DFT results

r2SCAN+U predicts that Ni4MnO5 [R-3m] has a net magnetic moment of 0.00 μB per formula unit.